Crystal	Space group	System	Method	Result
cubic In7GeIrO8	F-43m, No. 216	inner-shell 1s electrons of O atoms, reference: IrO2, in space group 136	r2SCAN	binding energy with respect to the top of the valence band 529.35 eV; BE shift -0.65 eV; initial-state core-level shift -1.66 eV; final-state contribution to the core-level shift 1.01 eV
pyrochlore Bi2Sn2O7	Fd-3m	Sn 3d core level, reference: white tin, in space group 141	r2SCAN	binding energy with respect to the top of the valence band 484.27 eV; BE shift -0.63 eV; initial-state core-level shift -2.23 eV; final-state contribution to the core-level shift 1.60 eV
cubic In2O3	-	inner-shell 1s electrons of O atoms, reference: IrO2, in space group 136	r2SCAN	binding energy with respect to the top of the valence band 527.87 eV; BE shift -2.13 eV; initial-state core-level shift -3.43 eV; final-state contribution to the core-level shift 1.30 eV
güggenite (Cu2MgO3)	-	inner-shell 2p electrons of Mg atoms, reference: magnesium, in space group 194	r2SCAN	binding energy with respect to the top of the valence band 48.52 eV; BE shift -0.98 eV; initial-state core-level shift -2.77 eV; final-state contribution to the core-level shift 1.79 eV
gamma-MnO2	C2/m, No. 12	inner-shell 2p3/2 electrons of Mn atoms	HSE06	binding energy with respect to the top of the valence band 639.70 eV
YAG (Y3Al5O12)	Ia-3d	Al 2p3/2 core level	HSE06	binding energy with respect to the top of the valence band 70.40 eV
rhombohedral Li4Ta3NbO12	R3, No. 146	inner-shell 1s electrons of Li atoms, reference: lithium, in space group 229	r2SCAN	binding energy with respect to the top of the valence band 52.48 eV; BE shift -2.22 eV; initial-state core-level shift -4.50 eV; final-state contribution to the core-level shift 2.28 eV
rhombohedral K4OsO6	R-3c, No. 167	inner-shell 2p3/2 electrons of K atoms	HSE06	binding energy with respect to the top of the valence band 289.65 eV
In2AsP	I-42d	In 3d core level, reference: indium, in space group 139	r2SCAN	binding energy with respect to the top of the valence band 443.88 eV; BE shift -0.02 eV; initial-state core-level shift -0.59 eV; final-state contribution to the core-level shift 0.57 eV
hexagonal Zn2Mo3O8	P6_3mc, No. 186	inner-shell 1s electrons of O atoms, reference: IrO2, in space group 136	r2SCAN	binding energy with respect to the top of the valence band 529.48 eV; BE shift -0.52 eV; initial-state core-level shift -1.51 eV; final-state contribution to the core-level shift 0.99 eV
hexagonal ordered W0.75Mo0.25Se2	P-6m2, No. 187	inner-shell 3d5/2 electrons of Mo atoms	HSE06	binding energy with respect to the top of the valence band 226.98 eV
monoclinic Sr6Se5S	C2/m, No. 12	inner-shell 2p3/2 electrons of S atoms	HSE06	binding energy with respect to the top of the valence band 159.50 eV
monoclinic MnPS3	C2/m, No. 12	inner-shell 2p3/2 electrons of P atoms	HSE06	binding energy with respect to the top of the valence band 130.57 eV
Sb2TeSe2	R3m	Te 3d5/2 core level	HSE06	binding energy with respect to the top of the valence band 569.42 eV
orthorhombic SiB3	Imma, No. 74	inner-shell 1s electrons of B atoms	HSE06	binding energy with respect to the top of the valence band 186.19 eV
orthorhombic Tl2CeBr5	Pnma, No. 62	inner-shell 4f7/2 electrons of Tl atoms	r2SCAN+U	binding energy with respect to the top of the valence band 117.63 eV
orthorhombic CdZn4Te4Se	Imm2, No. 44	inner-shell 2p3/2 electrons of Zn atoms	HSE06	binding energy with respect to the top of the valence band 1018.64 eV
tetragonal ordered Hg0.75Cd0.25S	I-42m, No. 121	inner-shell 2p electrons of S atoms, reference: 2H-TaS2, in space group 194	r2SCAN	binding energy with respect to the top of the valence band 160.85 eV; BE shift 0.04 eV; initial-state core-level shift -0.04 eV; final-state contribution to the core-level shift 0.08 eV
luzonite-type In0.75Ga0.25As	P-43m, No. 215	inner-shell 3d electrons of As atoms, reference: arsenic, in space group 166	r2SCAN	binding energy with respect to the top of the valence band 40.20 eV; BE shift -1.50 eV; initial-state core-level shift -1.66 eV; final-state contribution to the core-level shift 0.17 eV
perovskite ScCrO3	-	inner-shell 2p electrons of Sc atoms, reference: scandium, in space group 194	r2SCAN	binding energy with respect to the top of the valence band 399.92 eV; BE shift 1.62 eV; initial-state core-level shift -0.47 eV; final-state contribution to the core-level shift 2.09 eV
tetragonal MgIn2GeN4	I-42m, No. 121	inner-shell 3d electrons of Ge atoms, reference: germanium, in space group 227	r2SCAN	binding energy with respect to the top of the valence band 28.47 eV; BE shift -0.89 eV; initial-state core-level shift -1.45 eV; final-state contribution to the core-level shift 0.56 eV
Fe2TeO6	P42/mnm	Te 3d5/2 core level	HSE06	binding energy with respect to the top of the valence band 570.83 eV
cubic YSc3O6	Ia-3, No. 206	inner-shell 2p electrons of Sc atoms, reference: scandium, in space group 194	r2SCAN	binding energy with respect to the top of the valence band 398.59 eV; BE shift 0.29 eV; initial-state core-level shift -2.36 eV; final-state contribution to the core-level shift 2.66 eV
beta-GaS	P63/mmc	S 2p core level, reference: 2H-TaS2, in space group 194	r2SCAN	binding energy with respect to the top of the valence band 161.81 eV; BE shift 1.00 eV; initial-state core-level shift 0.38 eV; final-state contribution to the core-level shift 0.62 eV
orthorhombic La2TiO5	Pnma, No. 62	inner-shell 1s electrons of O atoms, reference: IrO2, in space group 136	r2SCAN	binding energy with respect to the top of the valence band 527.60 eV; BE shift -2.40 eV; initial-state core-level shift -3.70 eV; final-state contribution to the core-level shift 1.30 eV
Bi2Al4O9	Pbam	Bi 4f7/2 core level	HSE06	binding energy with respect to the top of the valence band 155.45 eV
zinc-blende BeTe	-	inner-shell 1s electrons of Be atoms, reference: beryllium, in space group 194	r2SCAN	binding energy with respect to the top of the valence band 112.29 eV; BE shift 0.49 eV; initial-state core-level shift 0.37 eV; final-state contribution to the core-level shift 0.12 eV
rhombohedral Sc3AlO6	R-3, No. 148	inner-shell 1s electrons of O atoms, reference: IrO2, in space group 136	r2SCAN	binding energy with respect to the top of the valence band 527.75 eV; BE shift -2.25 eV; initial-state core-level shift -4.12 eV; final-state contribution to the core-level shift 1.87 eV
Gd3Al5O12 garnet	-	inner-shell 1s electrons of O atoms	HSE06	binding energy with respect to the top of the valence band 526.55 eV
zinc-blende BeS	-	inner-shell 2p3/2 electrons of S atoms	HSE06	binding energy with respect to the top of the valence band 160.42 eV
rhombohedral InGaO3	R-3, No. 148	inner-shell 2p electrons of Ga atoms, reference: gallium, in space group 64	r2SCAN	binding energy with respect to the top of the valence band 1115.00 eV; BE shift -1.40 eV; initial-state core-level shift -3.49 eV; final-state contribution to the core-level shift 2.09 eV
sulvanite-type Cu3TaS4	-	inner-shell 2p electrons of Cu atoms, reference: copper, in space group 225	r2SCAN	binding energy with respect to the top of the valence band 932.55 eV; BE shift -0.15 eV; initial-state core-level shift -1.05 eV; final-state contribution to the core-level shift 0.89 eV